Computed values

ThGeO4 (I41/amd) by hybrid DFT (HSE06) -> ΔEf -2.9 eV atom⁻¹
BiEuO₉W₂ (Pnma) by DFT (r2SCAN) -> effective hole mass along the crystallographic c axis 2.7 m_e, hole effective mass along the b axis 3.6 m_e
double perovskite CoO₆Sr₂Te by r2SCAN+U and HSE06 -> highest longitudinal-optic (LO) polar mode frequency 740 cm⁻¹
K3Cd2SbO6 (C2/m) by DFT (r2SCAN) -> average K Bader charge 0.82 e, average Cd Bader charge 1.25 e, average Sb Bader charge 2.93 e, average O Bader charge -1.32 e